First-principles data

Al2Ga6P2Sb5As in Cm | DFT (PBEsol) | unit cell volume 821.1 Å³ | number of formula units Z 2
GdFePO in P4/nmm | DFT (r2SCAN) | unit cell volume (8 atoms) 124.1 Å³ | volume per atom 15.51 Å³
TlLa5Te8 in I-4 | DFT (r2SCAN) | unit cell volume (Z = 2) 937.7 Å³ | volume per atom 33.49 Å³
La5Sc in Cmcm | DFT-LDA | unit cell volume 730.3 Å³ | number of formula units Z 4
MgPdAu6 in Fmmm | DFT (r2SCAN) | unit cell volume 545.9 Å³ | number of atoms in the cell 32
Ta3Mn3Ir3Al2Tl in Imm2 | hybrid DFT (HSE06) | unit cell volume 350.4 Å³ | number of formula units Z 2
layered α-lithium metaaluminate | DFT (r2SCAN) | unit cell volume (hexagonal axes) 95.58 Å³ | number of atoms in the cell 12 | volume per atom 7.965 Å³
Rh2MnAl in Fm-3m | DFT (r2SCAN) | unit cell volume (16 atoms) 217.4 Å³
La3Ni in Pnma | DFT (PBEsol) | unit cell volume (16 atoms) 451.4 Å³
barium titanium sulfide in P4mm | MACE-MPA-0 (machine-learned potential) | unit cell volume (5 atoms) 114.2 Å³
NiIn8As7S32 in C2 | r²SCAN+rVV10 | unit cell volume 2388 Å³ | number of atoms in the cell 96
BeZn2SeTe2 in P3m1 | hybrid DFT (HSE06) | unit cell volume (Z = 1) 148.6 Å³ | volume per atom 24.77 Å³
Cu2AlSe3 in Cc | DFT (r2SCAN) | unit cell volume 509.3 Å³ | number of formula units Z 4
Sc4IrTe in Pnma | DFT (r2SCAN) | unit cell volume (24 atoms) 522.0 Å³ | volume per atom 21.75 Å³
Ti5ZnPb2 in I4/mmm | DFT (r2SCAN) | unit cell volume 298.4 Å³ | number of formula units Z 2
TiRh2Ge in I4/mmm | r²SCAN+SOC | unit cell volume (Z = 2) 112.6 Å³ | volume per atom 14.08 Å³
cubic BaTiO3 in Pm-3m | DFT (PBE) | unit cell volume (5 atoms) 65.60 Å³
NaEu2ReH6 in Fm-3m | DFT (r2SCAN) | unit cell volume 467.2 Å³ | number of atoms in the cell 40 | volume per atom 11.68 Å³
TaSn in P213 | LAK | unit cell volume (Z = 4) 165.4 Å³
MgLaSn in P63/mmc | SevenNet-0 (machine-learned potential) | unit cell volume 171.9 Å³ | number of formula units Z 2 | volume per atom 28.65 Å³
α-tungsten monoboride in I41/amd | revTPSS | unit cell volume (16 atoms) 163.8 Å³
GeTiO3 in Amm2 | MACE-MPA-0 (machine-learned potential) | unit cell volume (Z = 2) 125.2 Å³
In2AlAsSb2 in I-4m2 | PET-OMat-S (machine-learned potential) | unit cell volume 384.3 Å³ | number of atoms in the cell 12 | volume per atom 32.03 Å³
BaNi3Ge2 in P63/mmc | DFT (r2SCAN) | unit cell volume (12 atoms) 212.6 Å³
PTaO4 in Cmmm | DFT (PBEsol) | unit cell volume (12 atoms) 113.9 Å³
CaGeAs2 in I-42d | DFT (r2SCAN) | unit cell volume (Z = 4) 411.2 Å³
KFeS2 in C2/c | DFT (PBE) | unit cell volume 447.7 Å³ | number of formula units Z 4
Ba2Mg3Sn4 in C2/m | DFT (r2SCAN) | unit cell volume (Z = 4) 1103 Å³ | volume per atom 30.63 Å³
LaCuSi in P63/mmc | DFT (PBE) | unit cell volume (Z = 2) 130.9 Å³
AgBi2O6 in P21/c | DFT (r2SCAN) | unit cell volume 246.4 Å³ | number of formula units Z 2 | volume per atom 13.69 Å³
NbW2Se2Te4 in P3m1 | optPBE-vdW | unit cell volume 236.4 Å³ | number of formula units Z 1
VB3 in C2/m | MACE-MPA-0 (machine-learned potential) | unit cell volume (16 atoms) 126.3 Å³